Calculated properties

r2SCAN run on La4YN5 in I4 finished: bulk modulus = 124 GPa
r²SCAN + SOC run on Ni4AuGa in No. 12 finished: orbital moments (spins along b, Au) = 0.016 μB
r²SCAN+rVV10 run on NaSr6BiPo6Te2 in No. 225 finished: formation energy = -1.5 eV/atom
r²SCAN+rVV10 shifted to the HSE06 gap run on LaNI in No. 12 finished: calculated onset above band gap = 0.49 eV, onset of direct absorption at 10 per μm = 2.83 eV, direct absorption at 589 nm = 6.3 per μm, efficiency of an ideal solar cell 0.5 μm thick by direct absorption = 21.4 %